Computed values

formula  space group  functional  unit cell volume [Å³]  number of atoms in the cell
CsGaBr$_3$  Fm$\bar{3}$m, #225  rev-vdW-DF2  1325  40